Calculated properties

[LAK] BaO2 (space group Pnma): unit cell volume = 206.8 Å³, number of formula units Z = 4, volume per atom = 17.23 Å³
[GGA-PBE] hexagonal B2LiNi3 (space group P6222, No. 180): unit cell volume = 175.1 Å³, number of formula units Z = 3
[SevenNet-0 (machine-learned potential)] LaCeCu2Si2 (space group P-3m1): unit cell volume = 123.4 Å³, number of formula units Z = 1
[DFT-LDA] trigonal ordered Mg0.5Zn0.5Se (space group P3m1, No. 156): unit cell volume (4 atoms) = 93.69 Å³, volume per atom = 23.42 Å³
[MACE-MPA-0 (machine-learned potential)] Co4AgPd3 (space group R-3m): unit cell volume (hexagonal axes, Z = 3) = 329.5 Å³
[DFT-LDA] Co5Al (space group P4/mmm): unit cell volume = 62.98 Å³, number of formula units Z = 1, volume per atom = 10.50 Å³
[GGA-PBE] tetragonal As2BaCoCu (space group I-4m2, No. 119): unit-cell volume (Z = 2) = 208.1 Å³
[PET-OMAD-S (machine-learned potential)] monoclinic As2Ga4InP3 (space group Cm, No. 8): conventional cell volume = 441.5 Å³, number of formula units Z = 2, volume per atom = 22.07 Å³
[MACE-MPA-0 (machine-learned potential)] orthorhombic PdPtSe4 (space group Pca21, No. 29): unit cell volume = 483.6 Å³, number of atoms in the cell = 24
[DFT-LDA] monoclinic HfN3Ti2 (space group C2/m, No. 12): unit cell volume = 238.0 Å³, number of atoms in the cell = 24, volume per atom = 9.917 Å³
[rigid-ion Morse (force field)] trigonal GeO6Ti2 (space group P-31m, No. 162): unit cell volume = 90.11 Å³, number of atoms in the cell = 9
[r²SCAN] orthorhombic HfMn3Rh4 (space group Cmmm, No. 65): unit cell volume (Z = 2) = 236.8 Å³
[DFT-LDA] SnGePb (space group P3m1): unit cell volume = 364.6 Å³, number of atoms in the cell = 12
[vdW-DF2] ScO2 (space group I41/amd): conventional cell volume = 176.8 Å³, number of formula units Z = 4, volume per atom = 14.73 Å³
[r²SCAN] orthorhombic AlBi2Ga2InSb2 (space group Pmm2, No. 25): unit cell volume = 256.3 Å³, number of formula units Z = 1
[r²SCAN+SOC] orthorhombic CdCuSb2 (space group Amm2, No. 38): unit cell volume = 201.5 Å³, number of formula units Z = 2